First-principles data

When Ni13Al2Te5 (I4/m) is calculated with DFT-r2SCAN, the formation energy from the elements is -0.29 eV per atom.

We ran DFT-r2SCAN on ordered Hf2CoAs0.5P0.5 (Pm) and found that its formation energy from the elements is -0.83 eV per atom.

When InRhRuTi (F-43m) is calculated with DFT-r2SCAN, the B0 is 207 GPa.

When Ba3MnS6Y (R-3c) is calculated with r2SCAN+rVV10, the minimum Mn–S interatomic distance is 2.51 Å, the minimum Y–S interatomic distance is 2.73 Å and the minimum Ba–S interatomic distance is 3.18 Å.

We ran DFT-HSE06 on C4H5F2NO2 (P21/c) and found that its computed lowest direct bandgap is 7.21 eV and its computed fundamental gap including spin–orbit effects is 7.21 eV.

We ran rev-vdW-DF2 on InSn2 (Pnnm) (on the lattice of AuSn2) (remark: doubtful) and found that its D(E) averaged from about 0.2 eV below to about 0.2 eV above EF is 0.574 states/eV per atom.

When ordered AuIn1.5Al0.5 (P-4m2) is calculated with DFT-r2SCAN, the B0 is 81 GPa.

When Ni7PdSi8 (P-1) is calculated with DFT-r2SCAN, the mean E_vac for a set of vacancies is 1.16 eV.

We ran DFT-r2SCAN on Ga2GeSc5 (I4/mcm) and found that its density ρ is 4.44 g cm⁻³.

When Sc5Zn4Ga (P4/mmm) is calculated with DFT-r2SCAN, the ε2^inter(0.5 eV) is 10, the ε2^inter(0.75 eV) is 4.0, the ε2^inter(1 eV) is 7.4, the ε2^inter(1.25 eV) is 20, the ε2^inter(1.5 eV) is 26 and the ε2^inter(2 eV) is 20.

When Au4BaCa2Y (R-3m) is calculated with DFT-r2SCAN, the Ca quadrupolar coupling magnitude is 1.97 MHz, the highest ν_NQR(Ca) is 0.422 MHz and the zz component of the Y electric-field-gradient tensor in its principal axis system is -0.03 ×10²¹ V/m².

When MgPb2SSe2 (Imm2) (+1.5% uniaxial strain along [100], other dimensions held) is calculated with DFT-r2SCAN, the softest optical mode frequency at q = 0 (negative if unstable) is -32.92 cm⁻¹, the mean electronic dielectric constant ε∞ is 11.10 and the mean long-wavelength refractive index is 3.332.